DFT results

| crystal | symmetry | functional | unit-cell volume (Z = 4) [Å³] | volume per atom [Å³] |
|---|---|---|---|---|
| Pd3Bi | P6_3/mmc | r2SCAN | 276.3 | 17.27 |